When Sc3Se2S (space group Immm) is calculated with DFT (r2SCAN), the unit cell volume is 235.3 Å³, the number of formula units Z is 2 and the volume per atom is 19.61 Å³.
We ran revTPSS on YbP (space group Fm-3m) and found that its unit cell volume is 171.5 Å³ and its number of formula units Z is 4.
When Co3NiSi4 (space group R3) is calculated with PET-OMat-S (machine-learned potential), the unit cell volume (hexagonal axes, Z = 3) is 262.9 Å³.
We ran r2SCANh on Ni4B3 (space group Pnma) and found that its unit cell volume (28 atoms) is 227.4 Å³.